| Compound | Space group | System | Functional | Remark | Result |
|---|---|---|---|---|---|
| YCu2ScO4 | #164 | valence-band holes | r²SCAN + SOC | - | Seebeck coefficient at 600 K (doping 1e+18 per cm³) 866 μV/K; Seebeck coefficient at 600 K (doping 1e+19 per cm³) 667 μV/K; Seebeck coefficient at 600 K (doping 1e+20 per cm³) 469 μV/K; Seebeck coefficient at 600 K (doping 1e+21 per cm³) 268 μV/K |
| wurtzite magnesium selenide | #186 | valence-band holes | r²SCAN + SOC | - | Seebeck coefficient at 600 K (doping 1e+18 per cm³) 680 μV/K; Seebeck coefficient at 600 K (doping 1e+19 per cm³) 482 μV/K; Seebeck coefficient at 600 K (doping 1e+20 per cm³) 290 μV/K; Seebeck coefficient at 600 K (doping 1e+21 per cm³) 128 μV/K |
| Ge2OF2 | #12 | negative charge carriers (e⁻) | HSE06 + SOC | - | Seebeck coefficient at 600 K (doping 1e+18 per cm³) -718 μV/K; Seebeck coefficient at 600 K (doping 1e+19 per cm³) -520 μV/K; Seebeck coefficient at 600 K (doping 1e+20 per cm³) -324 μV/K; Seebeck coefficient at 600 K (doping 1e+21 per cm³) -147 μV/K |
| Bi2Te3-type indium sesquitelluride | #166 | valence-band holes | HSE06 + SOC | - | Seebeck coefficient at 600 K (doping 1e+18 per cm³) 10 μV/K; Seebeck coefficient at 600 K (doping 1e+19 per cm³) 10 μV/K; Seebeck coefficient at 600 K (doping 1e+20 per cm³) 10 μV/K; Seebeck coefficient at 600 K (doping 1e+21 per cm³) 6 μV/K |
| TiGe2O6 | C2/c | holes | HSE06 + SOC | - | Seebeck coefficient at 600 K (doping 1e+18 per cm³) 783 μV/K; Seebeck coefficient at 600 K (doping 1e+19 per cm³) 584 μV/K; Seebeck coefficient at 600 K (doping 1e+20 per cm³) 386 μV/K; Seebeck coefficient at 600 K (doping 1e+21 per cm³) 192 μV/K |
| LaGeBO5 | P31 | holes | r²SCAN + SOC | - | Seebeck coefficient at 600 K (doping 1e+18 per cm³) 748 μV/K; Seebeck coefficient at 600 K (doping 1e+19 per cm³) 550 μV/K; Seebeck coefficient at 600 K (doping 1e+20 per cm³) 351 μV/K; Seebeck coefficient at 600 K (doping 1e+21 per cm³) 142 μV/K |
| Ca3Ga2As4 | #58 | valence-band holes | HSE06 + SOC | - | Seebeck coefficient at 600 K (doping 1e+18 per cm³) 452 μV/K; Seebeck coefficient at 600 K (doping 1e+19 per cm³) 264 μV/K; Seebeck coefficient at 600 K (doping 1e+20 per cm³) 124 μV/K; Seebeck coefficient at 600 K (doping 1e+21 per cm³) 58 μV/K |
| Zn2In2S5 | #186 | valence-band holes | r²SCAN + SOC | The undoped crystal's own electrons and holes change the coefficient by 10 μV/K or more up to 10¹⁹ per cm³ at 600 K and up to 10¹⁹ at 900 K, and the second set's often at heavier doping and lower temperature too. Those values, of which some even have their sign reversed, hang on the gap, and on giving electrons and holes the same relaxation time. r2SCAN usually makes a gap too narrow. HSE06 gives these bands a gap of 0.85 eV | Seebeck coefficient at 600 K (doping 1e+19 per cm³) 394 μV/K; Seebeck coefficient at 600 K (doping 1e+20 per cm³) 220 μV/K; Seebeck coefficient at 600 K (doping 1e+21 per cm³) 24 μV/K |
| ordered Ga0.5Al0.5Sb | #160 | negative charge carriers (e⁻) | r²SCAN + SOC | The undoped crystal's own electrons and holes change the coefficient by 10 μV/K or more up to 10¹⁸ per cm³ at 900 K, and the second set's often at heavier doping and lower temperature too. Those values hang on the gap, and on giving electrons and holes the same relaxation time. r2SCAN usually makes a gap too narrow. HSE06 gives these bands a gap of 0.81 eV | Seebeck coefficient at 600 K (doping 1e+18 per cm³) -308 μV/K; Seebeck coefficient at 600 K (doping 1e+19 per cm³) -187 μV/K; Seebeck coefficient at 600 K (doping 1e+20 per cm³) -129 μV/K |
| HgBeS2 | I-42d | electrons | r²SCAN + SOC | - | Seebeck coefficient at 600 K (doping 1e+18 per cm³) -411 μV/K; Seebeck coefficient at 600 K (doping 1e+19 per cm³) -221 μV/K; Seebeck coefficient at 600 K (doping 1e+20 per cm³) -79 μV/K |
| LaPdP | P63/mmc | holes | r²SCAN + SOC | The undoped crystal's own electrons and holes change the coefficient by 10 μV/K or more up to 10²⁰ per cm³ at 300 K, up to 10²¹ at 600 K and up to 10²¹ at 900 K, and the second set's often at heavier doping and lower temperature too. Those values, of which some even have their sign reversed, hang on the overlap, and on giving electrons and holes the same relaxation time. r2SCAN can close a real gap. HSE06 gives these bands no gap | Seebeck coefficient at 600 K (doping 1e+20 per cm³) -5 μV/K; Seebeck coefficient at 600 K (doping 1e+21 per cm³) 17 μV/K |
| NiP | Pbca | electrons | HSE06 + SOC | - | Seebeck coefficient at 600 K (doping 1e+18 per cm³) -4 μV/K; Seebeck coefficient at 600 K (doping 1e+19 per cm³) -4 μV/K; Seebeck coefficient at 600 K (doping 1e+20 per cm³) -5 μV/K; Seebeck coefficient at 600 K (doping 1e+21 per cm³) -9 μV/K |
| Ca2GeSe3 | #71 | negative charge carriers (e⁻) | r²SCAN + SOC | - | Seebeck coefficient at 600 K (doping 1e+18 per cm³) -580 μV/K; Seebeck coefficient at 600 K (doping 1e+19 per cm³) -382 μV/K; Seebeck coefficient at 600 K (doping 1e+20 per cm³) -190 μV/K; Seebeck coefficient at 600 K (doping 1e+21 per cm³) -58 μV/K |
| HfZr2Se6 | #164 | valence-band holes | HSE06 + SOC | - | Seebeck coefficient at 600 K (doping 1e+18 per cm³) 573 μV/K; Seebeck coefficient at 600 K (doping 1e+19 per cm³) 378 μV/K; Seebeck coefficient at 600 K (doping 1e+20 per cm³) 193 μV/K |
| AgAl5Te8 | P-42m | holes | r²SCAN + SOC | The undoped crystal's own electrons and holes change the coefficient by 10 μV/K or more up to 10¹⁸ per cm³ at 900 K, and the second set's often at heavier doping and lower temperature too. Those values hang on the gap, and on giving electrons and holes the same relaxation time. r2SCAN usually makes a gap too narrow. HSE06 gives these bands a gap of 1.63 eV | Seebeck coefficient at 600 K (doping 1e+18 per cm³) 690 μV/K; Seebeck coefficient at 600 K (doping 1e+19 per cm³) 492 μV/K; Seebeck coefficient at 600 K (doping 1e+20 per cm³) 294 μV/K; Seebeck coefficient at 600 K (doping 1e+21 per cm³) 106 μV/K |
| Au3P11 | Cm | holes | r²SCAN + SOC | The undoped crystal's own electrons and holes change the coefficient by 10 μV/K or more up to 10¹⁸ per cm³ at 900 K, and the second set's often at heavier doping and lower temperature too. Those values hang on the gap, and on giving electrons and holes the same relaxation time. r2SCAN usually makes a gap too narrow. HSE06 gives these bands a gap of 1.06 eV | Seebeck coefficient at 600 K (doping 1e+18 per cm³) 442 μV/K; Seebeck coefficient at 600 K (doping 1e+19 per cm³) 253 μV/K; Seebeck coefficient at 600 K (doping 1e+20 per cm³) 96 μV/K |
| TeSe | #1 | valence-band holes | r²SCAN + SOC | The undoped crystal's own electrons and holes change the coefficient by 10 μV/K or more up to 10¹⁸ per cm³ at 600 K and up to 10¹⁹ at 900 K, and the second set's often at heavier doping and lower temperature too. Those values hang on the gap, and on giving electrons and holes the same relaxation time. r2SCAN usually makes a gap too narrow. HSE06 gives these bands a gap of 0.86 eV | Seebeck coefficient at 600 K (doping 1e+18 per cm³) 569 μV/K; Seebeck coefficient at 600 K (doping 1e+19 per cm³) 413 μV/K; Seebeck coefficient at 600 K (doping 1e+20 per cm³) 237 μV/K; Seebeck coefficient at 600 K (doping 1e+21 per cm³) 89 μV/K |
| dicalcium diborate (Ca2B2O5) | #14 | valence-band holes | r²SCAN + SOC | - | Seebeck coefficient at 600 K (doping 1e+18 per cm³) 752 μV/K; Seebeck coefficient at 600 K (doping 1e+19 per cm³) 554 μV/K; Seebeck coefficient at 600 K (doping 1e+20 per cm³) 355 μV/K; Seebeck coefficient at 600 K (doping 1e+21 per cm³) 150 μV/K |
| Al6Ge5 | R-3c | electrons | HSE06 + SOC | - | Seebeck coefficient at 600 K (doping 1e+18 per cm³) -645 μV/K; Seebeck coefficient at 600 K (doping 1e+19 per cm³) -450 μV/K; Seebeck coefficient at 600 K (doping 1e+20 per cm³) -258 μV/K; Seebeck coefficient at 600 K (doping 1e+21 per cm³) -95 μV/K |
| AgCuCdSiSe4 | I-4 | electrons | HSE06 + SOC | - | Seebeck coefficient at 600 K (doping 1e+18 per cm³) -334 μV/K; Seebeck coefficient at 600 K (doping 1e+19 per cm³) -154 μV/K; Seebeck coefficient at 600 K (doping 1e+20 per cm³) -49 μV/K |
| rocksalt potassium hydride | - | valence-band holes | r²SCAN + SOC | - | Seebeck coefficient at 600 K (doping 1e+18 per cm³) 855 μV/K; Seebeck coefficient at 600 K (doping 1e+19 per cm³) 657 μV/K; Seebeck coefficient at 600 K (doping 1e+20 per cm³) 459 μV/K; Seebeck coefficient at 600 K (doping 1e+21 per cm³) 264 μV/K |
| CsTaB2O6 | #31 | valence-band holes | HSE06 + SOC | - | Seebeck coefficient at 600 K (doping 1e+18 per cm³) 790 μV/K; Seebeck coefficient at 600 K (doping 1e+19 per cm³) 592 μV/K; Seebeck coefficient at 600 K (doping 1e+20 per cm³) 393 μV/K; Seebeck coefficient at 600 K (doping 1e+21 per cm³) 195 μV/K |
| RbSb2Se4 | #2 | valence-band holes | HSE06 + SOC | - | Seebeck coefficient at 600 K (doping 1e+18 per cm³) 612 μV/K; Seebeck coefficient at 600 K (doping 1e+19 per cm³) 414 μV/K; Seebeck coefficient at 600 K (doping 1e+20 per cm³) 222 μV/K; Seebeck coefficient at 600 K (doping 1e+21 per cm³) 68 μV/K |
| Ag3SbO4 | P4122 | holes | HSE06 + SOC | - | Seebeck coefficient at 600 K (doping 1e+18 per cm³) 731 μV/K; Seebeck coefficient at 600 K (doping 1e+19 per cm³) 533 μV/K; Seebeck coefficient at 600 K (doping 1e+20 per cm³) 337 μV/K; Seebeck coefficient at 600 K (doping 1e+21 per cm³) 151 μV/K |